Computed values

| Compound | Symmetry | Functional | Result | experimental value |
|---|---|---|---|---|
| BaO | P6₃/mmc | HSE06@PBE | calculated E_g (direct) 3.620 eV | BaO (NaCl type, Fm-3m): smallest direct gap = 3.98 eV (single crystal, 2 K, direct gap at X point) |
| Li3ScBr6 | C2/m | r²SCAN, of the electrons alone, at long wavelengths | refractive index n 1.849; birefringence Δn 0.079 | - |